DFT results

Crystal	Symmetry	Functional	Remark	Magnetic moment per formula unit [μB]
AlB2-type chromium diboride	P6/mmm, no. 191	LDA	other calculations of this phase find no net moment	0.79